DFT results

When HfZr$_{2}$Pt$_{4}$As$_{4}$ [I$\bar{4}$2m] is calculated with PET-OMAD-S (machine-learned potential), the lowest zone-centre optic mode frequency (negative when imaginary) is 69.78 cm⁻¹.
We ran r2SCAN+rVV10 on a film of Pd$_{7}$Se$_{4}$ (010) on TeO$_{2}$ (100) and found that its d$_{min}$ (film–substrate) is 2.16 angstrom.
We ran r2SCAN+rVV10 on Rb4H2ClF [P2/m] and found that its energy above hull (E$_{hull}$) is 36 meV per atom, its cohesion energy is 2.68 eV atom⁻¹ and its mass density is 3.01 g/cc.
We ran r2SCAN+U on CsMnPuF$_{6}$ [P312] and found that its Mn atomic magnetic moment μ(Mn) is 4.27 μB, its Pu atomic magnetic moment μ(Pu) is -4.38 μB and its F atomic magnetic moment μ(F) is 0.03 μB.
We ran r2SCAN on hexagonal close-packed osmium and found that its average QTAIM charge of Os is 0.00 e.
We ran r2SCAN+U on CeNi(BO3)2 [R-3] and found that its average QTAIM charge of Ce is 2.52 e, its average QTAIM charge of Ni is 1.42 e, its average QTAIM charge of B is 2.41 e and its average QTAIM charge of O is -1.46 e.
We ran r2SCAN on ScCuAuGa [F-43m] and found that its second-order elastic constant C$_{11}$ is 130 GPa, its second-order elastic constant C$_{12}$ is 116 GPa and its second-order elastic constant C$_{44}$ is 38.5 GPa.
When Cs$_{4}$Y$_{3}$NpTe$_{8}$ [R$\bar{3}$m] is calculated with r2SCAN+rVV10, the E$_{form}$ is -1.61 eV atom⁻¹.
When P4/mmm TiAlN2(001) [rock salt (100)] on P21/c MoO2(010) is calculated with r2SCAN+rVV10, the work of separation is 2.59 J/m², the d$_{min}$ (film–substrate) is 1.84 angstrom and the work function difference (TiAlN$_{2}$ minus MoO$_{2}$) is -4.53 eV.
We ran r2SCAN on the (211) surface of CrN (chromium(III) nitride) [Immm] (outermost layer N, subsurface Cr) and found that its offset of occupied surface levels above the VB edge is 0.28 eV and its isotropic surface stress f (tensile positive) is 1.8 N/m.
When Pb2GeTe2F2 [P-4m2] (on the lattice of Ba2GeTe2F2) is calculated with r2SCAN, the calculated energy gap is 0.45 eV.
We ran r2SCAN+U on Sr$_{2}$CuO$_{2}$F$_{2}$ [I4/mmm] and found that its zz component of the Sr electric-field-gradient tensor in its principal axis system is -7.70 ×10²¹ V/m², its (V$_{xx}$ − V$_{yy}$)/V$_{zz}$ at the Sr site is 0.00, its modulus of the strontium nuclear quadrupole coupling e²Qq/h is 56.8 MHz, its highest pure quadrupole resonance frequency of strontium is 9.46 MHz, its zz component of the Cu electric-field-gradient tensor in its principal axis system is -7.03 ×10²¹ V/m² and its (V$_{xx}$ − V$_{yy}$)/V$_{zz}$ at the Cu site is 0.00.
We ran r2SCAN0 on Zn$_{2}$Ge$_{3}$O$_{8}$ [P4$_{3}$32] and found that its static dielectric constant is 8.9.
When Ra$_{2}$PtH$_{4}$ [I4/mmm] is calculated with r2SCAN, the calculated smallest direct gap including spin–orbit coupling (SOC) is 1.92 eV.
When Ca$_{5}$Zn$_{4}$ [C2/m] is calculated with r2SCAN (remark: metallic, and in good metals electrons carry most of the heat), the B/G ratio is 3.12, the longitudinal sound velocity is 3.49 km s⁻¹, the sound velocity v$_{T}$ (shear mode) is 1.66 km s⁻¹, the average elastic wave velocity v$_{m}$ is 1.86 km s⁻¹, the T$_{D}$ is 183 K and the κ$_{ph}$,min is 0.41 W m⁻¹ K⁻¹.
When GaBP$_{2}$ [P3m1] (+1.5% equibiaxial strain in (0001)) is calculated with r2SCAN, the lowest zone-centre optic mode frequency (negative when imaginary) is 75.07 cm⁻¹.
When BiSb (bismuth antimonide) [Imm2] is calculated with r2SCAN+rVV10, the mass density is 8.31 g/cc, the signed distance to the hull of all other phases (positive above) is 9 meV per atom, the cohesion energy is 2.68 eV atom⁻¹ and the DOS at the Fermi level is 0.03 per eV per atom. In the lab, BiSb (R-3m) shows a density of 8.392 g/cm³ (284.15 K, specific gravity of Bi-Sb alloy).
We ran HSE06 on I$_\text{S}$ (site 3 of 3) in Cu$_{2}$ZnSnS$_{4}$ (copper zinc tin sulphide) [Pmn2$_{1}$] (on 1 of 16 sublattice sites) (remark: doubtful: the cell isn't fully relaxed) and found that its energy of substitution is 1.50 eV.
We ran r2SCAN on Hf$_{2}$N$_{2}$S [P$\bar{3}$m1] (T = 300 K) and found that its median mean free path Λ of thermal energy carriers is 28 nm, its median group velocity of heat-carrying phonons is 2.7 km s⁻¹ and its thermal-conductivity-weighted median phonon lifetime is 12 ps.
When Rb$_{3}$AuAt$_{2}$ [Immm] is calculated with r2SCAN+rVV10, the energy above hull (E$_{hull}$) is 50 meV per atom, the mass density is 5.01 g/cc and the ΔH$_{f}$ (incl. SOC) is -0.950 eV atom⁻¹.
When Mg4TeSeS10 [P-1] (at 1 GPa) is calculated with M11-L, the calculated energy gap is 0.00 eV.
When Pt$_{3}$P$_{4}$ [R$\bar{3}$m] is calculated with r2SCAN+rVV10, the mass density is 10.35 g/cc, the signed distance to the hull of all other phases (positive above) is 325 meV per atom, the cohesion energy is 5.03 eV atom⁻¹ and the DOS at the Fermi level is 0.26 per eV per atom.
When Sr$_{2}$MgIn$_{3}$ [Cm] is calculated with MACE-MPA-0 (machine-learned potential), the lowest zone-centre optic mode frequency (negative when imaginary) is 56.44 cm⁻¹.
When electrons in Li2ZnSnSe4 [Pc] is calculated with r2SCAN + spin-orbit coupling, the Seebeck coefficient at 600 K and a carrier concentration of 1e+18 cm⁻³ is -535 μV/K, the Seebeck coefficient at 600 K and a carrier concentration of 1e+19 cm⁻³ is -346 μV/K, the Seebeck coefficient at 600 K and a carrier concentration of 1e+20 cm⁻³ is -203 μV/K and the Seebeck coefficient at 600 K and a carrier concentration of 1e+21 cm⁻³ is -96 μV/K.